When triclinic Y3AuS6 (space group P-1) is calculated with r²SCAN, the vibrational contribution to the free energy at 50 K is 36 meV per atom, the vibrational contribution to the free energy at 100 K is 33 meV per atom, the vibrational contribution to the free energy at 200 K is 16 meV per atom, the vibrational contribution to the free energy at 298 K is -11 meV per atom, the vibrational contribution to the free energy at 600 K is -137 meV per atom and the vibrational contribution to the free energy at 1000 K is -362 meV per atom.
We ran r2SCAN+U+rVV10 on Cs4Bi2MnCl12 (space group R-3m) and found that its vibrational contribution to the free energy at 50 K is 19 meV per atom, its vibrational contribution to the free energy at 100 K is 11 meV per atom, its vibrational contribution to the free energy at 200 K is -20 meV per atom, its vibrational contribution to the free energy at 298 K is -62 meV per atom, its vibrational contribution to the free energy at 600 K is -236 meV per atom and its vibrational contribution to the free energy at 1000 K is -527 meV per atom.
We ran r²SCAN on rhombohedral MgZnSeS (space group R3m) and found that its vibrational contribution to the free energy at 50 K is 37 meV per atom, its vibrational contribution to the free energy at 100 K is 33 meV per atom, its vibrational contribution to the free energy at 200 K is 17 meV per atom, its vibrational contribution to the free energy at 298 K is -11 meV per atom, its vibrational contribution to the free energy at 600 K is -135 meV per atom and its vibrational contribution to the free energy at 1000 K is -359 meV per atom.
We ran r²SCAN on cubic AuCr2Se4 (space group Fd-3m) and found that its vibrational contribution to the free energy at 50 K is 29 meV per atom, its vibrational contribution to the free energy at 100 K is 24 meV per atom, its vibrational contribution to the free energy at 200 K is 3 meV per atom, its vibrational contribution to the free energy at 298 K is -29 meV per atom, its vibrational contribution to the free energy at 600 K is -170 meV per atom and its vibrational contribution to the free energy at 1000 K is -417 meV per atom.
We ran r2SCAN+rVV10 on tetragonal AcPaS4 (space group P4/mmm) and found that its vibrational contribution to the free energy at 50 K is 33 meV per atom, its vibrational contribution to the free energy at 100 K is 29 meV per atom, its vibrational contribution to the free energy at 200 K is 10 meV per atom, its vibrational contribution to the free energy at 298 K is -20 meV per atom, its vibrational contribution to the free energy at 600 K is -153 meV per atom and its vibrational contribution to the free energy at 1000 K is -388 meV per atom.
We ran r²SCAN on monoclinic Ba2CuGaS4 (space group P2_1/m) and found that its vibrational contribution to the free energy at 50 K is 29 meV per atom, its vibrational contribution to the free energy at 100 K is 24 meV per atom, its vibrational contribution to the free energy at 200 K is 3 meV per atom, its vibrational contribution to the free energy at 298 K is -30 meV per atom, its vibrational contribution to the free energy at 600 K is -173 meV per atom and its vibrational contribution to the free energy at 1000 K is -422 meV per atom.
We ran r²SCAN on tetragonal ordered Ba0.8Ca0.2F2 (space group I4/m) and found that its vibrational contribution to the free energy at 50 K is 35 meV per atom, its vibrational contribution to the free energy at 100 K is 32 meV per atom, its vibrational contribution to the free energy at 200 K is 16 meV per atom, its vibrational contribution to the free energy at 298 K is -11 meV per atom, its vibrational contribution to the free energy at 600 K is -135 meV per atom and its vibrational contribution to the free energy at 1000 K is -359 meV per atom.
When Al2IrO6 (space group P42/mnm) is calculated with r²SCAN, the vibrational contribution to the free energy at 50 K is 85 meV per atom, the vibrational contribution to the free energy at 100 K is 85 meV per atom, the vibrational contribution to the free energy at 200 K is 80 meV per atom, the vibrational contribution to the free energy at 298 K is 70 meV per atom, the vibrational contribution to the free energy at 600 K is 7 meV per atom and the vibrational contribution to the free energy at 1000 K is -130 meV per atom.